First-principles data

Compound; Space group; System; Method; Remark; Result
Rb2K3Ag4TbCu4F32; P4; start: r²SCAN; derived from DFT (r2SCAN); 4f levels left out; energy gap E_g of the r²SCAN calculation used as input to G₀W₀ 1.85 eV
cubic VRh3(100) grown on orthorhombic Bi2GeO5(100); -; -; r2SCAN+rVV10; this method failed a lab check: work of separation; work of separation 3.37 J m-2